LaBi(100) [Fm-3m] on NdSe(100) [Fm-3m]
functional: r2SCAN+rVV10
ideal work of separation (W_sep): 0.79 J/m2
shortest interfacial contact distance: 3.22 Å
ΔΦ (film relative to the substrate): 1.35 eV

Bi2Te3(0001) [R-3m] on MoS2(0001) [P63/mmc]
functional: r2SCAN+rVV10
ideal work of separation (W_sep): 0.279 J/m2
shortest interfacial contact distance: 3.49 Å
interface dipole Δ: -0.142 eV

Ir(111) on Ga2O3(100) (β-gallia structure)
functional: r2SCAN+rVV10
remark: this method failed a lab check: a work of adhesion's change between two substrates
separation work: 0.93 J/m2
min(W_sep, 2γ_metal): 0.93 J/m2
θc: 133 deg

Ti2O(10-10) [P-3m1] on CdO(100) [Fm-3m]
functional: r2SCAN+rVV10
remark: this method failed a lab check: work of separation
ideal work of separation (W_sep): 4.85 J/m2

Cmcm Gd3NbO7(010) on Pbca ZnAs(100)
functional: r2SCAN+rVV10
ideal work of separation (W_sep): 1.08 J/m2
shortest interfacial contact distance: 2.02 Å
interface dipole Δ: -0.69 eV

CrN(100) [Fm-3m] on HfSiO4(110) [I41/amd]
functional: r2SCAN+rVV10
ideal work of separation (W_sep): 1.32 J/m2
shortest interfacial contact distance: 1.89 Å
interface dipole Δ: -1.12 eV

BaTiO3(210) [P4mm] on AgInTe2(110) [I-42d], lattice match 2
functional: r2SCAN+rVV10
ideal work of separation (W_sep): 0.766 J/m2
shortest interfacial contact distance: 2.09 Å
interface dipole Δ: -1.32 eV

Ta(100) [Im-3m] on VTc(100) [Pm-3m]
functional: r2SCAN+rVV10
ideal work of separation (W_sep): 5.13 J/m2
shortest interfacial contact distance: 2.42 Å
ΔΦ (film relative to the substrate): -0.13 eV

MoN(10-10) [P63mc] on SrRuO3(010) [Pnma]
functional: r2SCAN+rVV10
ideal work of separation (W_sep): 3.43 J/m2
shortest interfacial contact distance: 1.94 Å
ΔΦ (film relative to the substrate): 0.05 eV

Ir(111) on top of Al2O3(0001) (corundum structure)
functional: r2SCAN+rVV10
remark: this method failed a lab check: a work of adhesion's change between two substrates
separation work: 1.11 J/m2
min(W_sep, 2γ_metal): 1.11 J/m2
θc: 128 deg

YPd3(111) [Pm-3m] on Ta2O5(100) [C2/c]
functional: r2SCAN+rVV10
remark: this method failed a lab check: work of separation
ideal work of separation (W_sep): 1.39 J/m2

Pm-3m TaIr3(100) on P-6m2 WC(10-10)
functional: r2SCAN+rVV10
ideal work of separation (W_sep): 5.66 J/m2
shortest interfacial contact distance: 2.00 Å
ΔΦ (film relative to the substrate): -0.337 eV

Al(111) [Fm-3m] on TiSe(10-10) [P63/mmc]
functional: r2SCAN+rVV10
ideal work of separation (W_sep): 0.996 J/m2
shortest interfacial contact distance: 2.45 Å
ΔΦ (film relative to the substrate): 0.173 eV

Pd3S(001) [Cmcm] on As(0001) [R-3m]
functional: r2SCAN+rVV10
ideal work of separation (W_sep): 1.56 J/m2
shortest interfacial contact distance: 2.35 Å

AlP(110) [F-43m] on GaN(11-20) [P63mc]
functional: r2SCAN+rVV10
ideal work of separation (W_sep): 1.67 J/m2
shortest interfacial contact distance: 1.79 Å
interface dipole Δ: 0.704 eV

P4/nmm CaHBr(001) on Fm-3m K2Pt(110), fit 2
functional: r2SCAN+rVV10
ideal work of separation (W_sep): 0.236 J/m2
shortest interfacial contact distance: 3.22 Å
interface dipole Δ: 0.247 eV

I-4 Cu2ZnSnSe4(100) on P4mm PbTiO3(100)
functional: r2SCAN+rVV10
ideal work of separation (W_sep): 0.343 J/m2
shortest interfacial contact distance: 2.82 Å
interface dipole Δ: -0.655 eV

Pm-3m LuMg(100) on Fm-3m ZrN(100)
functional: r2SCAN+rVV10
ideal work of separation (W_sep): 2.17 J/m2
shortest interfacial contact distance: 2.39 Å
ΔΦ (film relative to the substrate): 1.08 eV

P-1 HfZrO4(001) [baddeleyite (001)] on Pbca HfO2(010)
functional: r2SCAN+rVV10
ideal work of separation (W_sep): 3.40 J/m2
shortest interfacial contact distance: 2.03 Å
interface dipole Δ: 0.194 eV

Zr(0001) on ZrO2-ended BaZrO3(001) (cubic perovskite structure)
functional: r2SCAN+rVV10
remark: this method failed a lab check: a work of adhesion's change between two substrates
separation work: 1.94 J/m2
min(W_sep, 2γ_metal): 1.94 J/m2
θc: 90 deg

LaAlO3(110) [Pm-3m] on CaSnO3(010) [Pnma]
functional: r2SCAN+rVV10
ideal work of separation (W_sep): 2.01 J/m2
shortest interfacial contact distance: 1.88 Å
interface dipole Δ: 0.0382 eV

Si3N4(10-10) [P63/m] on BaMg2Sb2(10-11) [P-3m1]
functional: r2SCAN+rVV10
ideal work of separation (W_sep): 1.65 J/m2
shortest interfacial contact distance: 2.03 Å
interface dipole Δ: 1.33 eV

CuZn(110) on top of Ta2C(01−11) (anti-CdI2 type)
functional: r2SCAN+rVV10
separation work: 3.07 J/m2
min(W_sep, 2γ_metal): 3.07 J/m2
θc: 25.9 deg
vertical distance across the interface: 2.13 Å

Pnma Ca2Ge(011) on F-43m TiPtSn(110)
functional: r2SCAN+rVV10
ideal work of separation (W_sep): 1.99 J/m2
shortest interfacial contact distance: 2.58 Å
interface dipole Δ: -1.97 eV

Im-3m Fe(110) on 4H SiC(10-10)
functional: r2SCAN+rVV10
remark: this method failed a lab check: work of separation
ideal work of separation (W_sep): 3.86 J/m2

SnO2(110) [P42/mnm] on CaSO4(100) [Cmcm]
functional: r2SCAN+rVV10
ideal work of separation (W_sep): 0.462 J/m2
shortest interfacial contact distance: 2.31 Å
interface dipole Δ: 0.671 eV

SrZrO3(010) [Pnma] on LaSF(001) [P4/nmm]
functional: r2SCAN+rVV10
ideal work of separation (W_sep): 1.20 J/m2
shortest interfacial contact distance: 2.40 Å
interface dipole Δ: -1.40 eV

Pnma Ru2Si(001) on P63/mmc Tb(10-10)
functional: r2SCAN+rVV10
ideal work of separation (W_sep): 3.92 J/m2
shortest interfacial contact distance: 2.62 Å
ΔΦ (film relative to the substrate): 1.33 eV

RbTbSe2(10-11) [R-3m] on Si(100) [Fd-3m]
functional: r2SCAN+rVV10
ideal work of separation (W_sep): 0.90 J/m2
shortest interfacial contact distance: 2.30 Å
interface dipole Δ: -1.87 eV

Cr(110) on top of CdF2(110) (fluorite type)
functional: r2SCAN+rVV10
remark: this method failed a lab check: a work of adhesion's change between two substrates
separation work: 2.20 J/m2
min(W_sep, 2γ_metal): 2.20 J/m2
θc: 107 deg

SrZn2P2(0001) [P-3m1] on Mg2Ge(111) [Fm-3m]
functional: r2SCAN+rVV10
ideal work of separation (W_sep): 0.96 J/m2
shortest interfacial contact distance: 2.65 Å
interface dipole Δ: 1.00 eV

Bi(0001) on top of Mo2N(100) (anti-anatase type)
functional: r2SCAN+rVV10
separation work: 1.20 J/m2
vertical distance across the interface: 2.51 Å